First-principles data

Task: estimate the LDA result for CaAlNbIr$_2$ [#119] (remark: doubtful: it includes the strain energy of another functional's geometry).
Answer: formation energy -0.58 eV/atom

Q: What does r2SCAN+rVV10 give for a ZnTe(100) [F$\bar{4}$3m]/AuI(001) [P4$_2$/ncm] junction?
A: The work of separation is 0.301 J/m², the shortest distance across is 3.29 Å and the interface dipole is 0.801 eV.

Q: What does HSE06 give for KSnVCl6 [P312]?
A: The calculated least direct gap is 1.76 eV and the calculated band gap with spin-orbit coupling is 1.71 eV.

Q: What does r2SCAN give for Fe$_{13}$Ti$_7$O$_{30}$ [#1]?
A: The bulk modulus is 198 GPa.

Q: What does HSE06 give for BaPb(BO$_3$)$_2$ [#148]?
A: The calculated least direct gap is 4.09 eV.

Task: estimate the r2SCAN result for YMgPt$_4$Al$_2$ [#166].
Answer: nearest neighbours (Mg–Pt) 2.54 Å, nearest neighbours (Pt–Al) 2.56 Å and nearest neighbours (Y–Pt) 3.01 Å

Q: What does r2SCAN give for La$_2$Ir$_4$AuSb$_3$ [#115]?
A: The mean interband ε2 from 800 to 2500 nm is 29.

Q: What does MS0 give for RbTlSe [#160]?
A: The formation energy is -0.76 eV/atom.

Task: estimate the r2SCAN result for Cs$_2$PaU$_3$O$_{12}$ [#166].
Answer: volume 19.6 Å³/atom

Task: estimate the r2SCAN+U result for CrO(OH) [Pmn21] (at 600 K).
Answer: lattice thermal conductivity 20 W/(m K), isotopically pure lattice thermal conductivity 21 W/(m K), lattice thermal conductivity in 100 nm grains 14 W/(m K), lattice thermal diffusivity 5.0 mm²/s, isochoric heat capacity 4.11 MJ/(m³ K) and heat capacity weighted anharmonic linewidth percent of frequency 1.5

Q: What does PBEsol give for Na$_2$Nb$_2$Se$_3$O [#156]?
A: The lowest optical phonon at the zone centre (negative if imaginary) is 29.70 cm⁻¹.

Q: What does r2SCAN give for NH4CsF2 [Pnma]?
A: The calculated band gap is 6.46 eV.

Q: What does r2SCAN+rVV10 give for ZnBe$_2$S$_3$ [#119]?
A: The calculated band gap is 2.66 eV.

Task: estimate the r2SCAN with spin–orbit coupling result for Hf$_2$VMn$_3$ [#166].
Answer: orbital moments (spins along a, V) -0.029 μB

Q: What does r2SCAN give for K$_2$Pd$_3$NpS$_6$ [#69]?
A: The formation energy is -1.13 eV/atom.

Task: estimate the r2SCAN result for Ag2Ti4O9 [C2/m].
Answer: mean Bader charge (Ag) 0.70 e, mean Bader charge (Ti) 2.30 e and mean Bader charge (O) -1.18 e